Simulation summary

TbPdCu₄ [F4̄3m, cubic] | linear response in PBEsol | total EPC strength 0.32
CsSrHg₄ [P6/mmm, hexagonal] | linear response in r2SCAN | total EPC strength 0.61